crystal	symmetry	method	remark	ΔE_f [eV per atom]	lab value
Cs2Y2Bi2S	I4/mmm	r²SCAN+rVV10	-	-1.3	-
tetragonal Mn2B	I4/mcm	r2SCAN meta-GGA	-	-0.3	formation enthalpy = -91.6 kJ/mol (tetragonal, 298 K)
Al2Ge2S7	Pmn21	r2SCAN meta-GGA	-	-0.7	-
FeRhF6	R-3	r2SCAN meta-GGA	-	-2.2	-
Hf2NbIn	P4/mmm	r2SCAN meta-GGA	-	-0.2	-
AcNi2Ge2	C2/c	r2SCAN meta-GGA	-	-0.6	-
Fe5Sn	Cmmm	r²SCAN+rVV10	-	0.1	-
LaPd6As4	P-6m2	r2SCAN meta-GGA	-	-0.6	-
Hf3ZrPd4Cu4In4	P-43m	r2SCAN meta-GGA	-	-0.5	-
ordered Sr0.5Ca0.5Al2	Imm2	DFT (PBEsol)	-	-0.3	-
Ga4As3Se	I-42m	r²SCAN+rVV10	-	-0.3	-
Ti13Si3	Pmm2	r2SCAN meta-GGA	-	-0.3	-
Ba2In6Cd	P-3m1	WC	-	-0.4	-
Fe9Pd9Pt8	P4/m	r2SCAN meta-GGA	-	-0.2	-
TiAg5	P-62m	PET-OMAD-S (machine-learned potential)	-	0.0	-
InB3N2Sb2	P-4m2	PET-MAD-S 1.6 (machine-learned potential)	-	0.5	-
BeP2O6	P21/c	r2SCAN meta-GGA	-	-2.5	-
Sc2AsSe	R-3m	HSE06 hybrid DFT	doubtful: it includes the strain energy of another functional's geometry	-1.7	-
UO2(HSO4)2	P21/c	r2SCAN meta-GGA	-	-1.8	-
Ba5V5O14	C2/m	r²SCAN+U	-	-2.9	-
Sr2BiI	P4/mmm	DFT-LDA	doubtful: it includes the strain energy of another functional's geometry	-1.4	-
Sr2LaMoO6	P21/c	r²SCAN+U	-	-3.0	-
MgTl2Cl4	C2/m	DFT (PBEsol)	-	-1.4	-
3R-WS2	R3m	r²SCAN+rVV10	-	-0.9	WS2 (C7, P63/mmc): formation enthalpy = -259.4 kJ/mol (298.15 K)
CdHgZn4Se2Te4	C2	MACE-MPA-0 (machine-learned potential)	-	-0.5	-
CsMgInAs2	C2/m	MS0	doubtful: it includes the strain energy of another functional's geometry	-0.6	-
MgRh2Ga2	P4/mbm	r2SCAN meta-GGA	-	-0.7	-
YCo2Si	Cmcm	r2SCAN meta-GGA	-	-0.5	-
CaNiCoC2	I-4m2	PET-OMat-S (machine-learned potential)	-	0.0	-
CsMnBr3	P63/mmc	r2SCAN meta-GGA	-	-1.6	-
Al8P2As4BiSb	I-42m	r2SCAN meta-GGA	-	-0.5	-
Nb3P2	P4/mbm	RPA@r²SCAN	doubtful: it includes the strain energy of another functional's geometry	-0.8	-